Computed values

[r²SCAN+U] Cu2CoO3 in Pmmn, at 300 K: κ_L = 14 W m⁻¹ K⁻¹, isotope-pure lattice thermal conductivity (LTC) = 14 W m⁻¹ K⁻¹, lattice contribution to the thermal conductivity with 100 nm grains = 8.2 W m⁻¹ K⁻¹, lattice contribution to the thermal diffusivity = 4.3 mm²/s, ρc_v = 3.34 MJ/(m³ K), heat-capacity-weighted anharmonic phonon linewidth as a percentage of frequency = 1.7